Simulation summary

According to r²SCAN, La2CoPtGe4 in No. 38 has a resistivity times mean free path along worst axis of 64.7 ×10⁻¹⁶ Ω m². According to r²SCAN, YPdCuSn in No. 216 has an elastic constant (C11) of 133 GPa, an elastic constant (C12) of 95.7 GPa and an elastic constant (C44) of 36.7 GPa.